Computed values

DFT (PBEsol) gives Cr5MgO8 (F-43m) a unit cell volume (56 atoms) of 582.0 Å³. r2SCAN meta-GGA predicts that FeGeAl (I4mm) has a unit cell volume of 78.36 Å³ and a number of formula units Z of 2. DFT (PBEsol) gives Co2LaSiGe (I4mm) a unit cell volume of 160.5 Å³ and a number of formula units Z of 2. r²SCAN+rVV10 gives C15H10Cl2O (P-1) a unit cell volume (Z = 2) of 589.1 Å³. r2SCAN meta-GGA gives Fe6TaZr2 (R-3m) a unit cell volume (hexagonal axes, 54 atoms) of 780.8 Å³. r²SCAN+rVV10 predicts that TiGa2S5 (Cmcm) has a unit cell volume of 2083 Å³, a number of formula units Z of 12 and a volume per atom of 21.70 Å³. HSE06 hybrid DFT predicts that ScLu2O2 (I4/mmm) has a unit cell volume of 220.5 Å³ and a number of formula units Z of 2. SOGGA gives Cr2SrK2O8 (R-3m) a unit cell volume (hexagonal axes) of 572.9 Å³, a number of formula units Z of 3 and a volume per atom of 14.69 Å³. RPBE predicts that anatase titanium(IV) oxide (I41/amd) has a unit cell volume of 144.1 Å³ and a number of atoms in the cell of 12. rev-vdW-DF2 predicts that LaPtGe2Sn (I4mm) has a unit cell volume (Z = 2) of 230.2 Å³. r²SCAN+U predicts that Ca4TiO5 (P1) has a unit cell volume of 1059 Å³, a number of formula units Z of 8 and a volume per atom of 13.24 Å³. r2SCAN meta-GGA gives InCs2AsTe (Ima2) a unit cell volume of 881.4 Å³, a number of formula units Z of 4 and a volume per atom of 44.07 Å³.